Simulation summary

## RbLiZrS$_{3}$ (No. 63)
DFT (r2SCAN) results
distance to the next valence band: 0.04 eV

## VSe$_{4}$I (No. 15)
r²SCAN+rVV10 results
nearest neighbours (Se–Se): 2.32 Å
nearest neighbours (V–Se): 2.54 Å
nearest neighbours (I–I): 3.18 Å